Simulation summary

We ran r²SCAN on La2Rh4GaAs3 [P-4m2, no. 115] and found that its volume is 18.5 Å^3/atom.

We ran r²SCAN on SrYIO6 [P-31c, no. 163] and found that its volume is 15.3 Å^3/atom.